Simulation summary

Task: estimate the r²SCAN+U result for Mg11Mn2O13 (space group Immm).
Answer: cell volume (Z = 2) 497.6 Å³ and volume per atom 9.570 Å³

Task: estimate the r²SCAN+U result for Mn3GeO6 (space group R3).
Answer: unit cell volume (hexagonal axes, Z = 3) 311.7 Å³ and volume per atom 10.39 Å³

Q: What does LDA give for 10H-silicon carbide (space group P3m1)?
A: The unit cell volume is 204.3 Å³ and the number of formula units Z is 10.

Task: estimate the HSEsol result for strontium hexaferrite (space group P6_3/mmc).
Answer: unit cell volume (64 atoms) 671.4 Å³

Q: What does LDA give for SrY3Si4 (space group Cm)?
A: The unit cell volume is 347.0 Å³, the number of atoms in the cell is 16 and the volume per atom is 21.69 Å³.

Task: estimate the EAM (force field) result for Al3Au (space group Pm-3m).
Answer: cell volume (Z = 1) 67.28 Å³ and volume per atom 16.82 Å³

Q: What does SevenNet-l3i5 (machine-learned potential) give for Cs2Zn7CdP2As4 (space group Fmm2)?
A: The unit-cell volume is 1538 Å³ and the number of formula units Z is 4.

Task: estimate the MS2 result for Zn2SeS (space group P63mc).
Answer: conventional cell volume (8 atoms) 168.3 Å³

Q: What does r²SCAN give for Ta5Al (space group Cmmm)?
A: The volume of the conventional unit cell (12 atoms) is 211.7 Å³.

Task: estimate the r²SCAN result for YCrOSe2 (space group C2/m).
Answer: unit cell volume 352.2 Å³ and number of formula units Z 4

Q: What does PET-OMat-S (machine-learned potential) give for NbRu2Ti (space group P4/mmm)?
A: The unit cell volume (Z = 1) is 61.59 Å³.

Q: What does SevenNet-0 (machine-learned potential) give for SnWO5 (space group Pmc2_1)?
A: The cell volume V (14 atoms) is 258.3 Å³.

Task: estimate the r²SCAN+rVV10 result for La2GeI2 (space group R-3m).
Answer: unit-cell volume (hexagonal axes) 564.9 Å³ and number of formula units Z 3

Task: estimate the r²SCAN result for Na2HoIO6 (space group P2_1/c).
Answer: cell volume (20 atoms) 249.6 Å³ and volume per atom 12.48 Å³

Q: What does PET-OMat-S (machine-learned potential) give for WGe2SiO8 (space group C2)?
A: The volume of the unit cell is 415.9 Å³, the number of atoms in the cell is 24 and the volume per atom is 17.33 Å³.

Q: What does PBEsol give for Pb2SnS2Se (space group C2)?
A: The cell volume (12 atoms) is 310.2 Å³.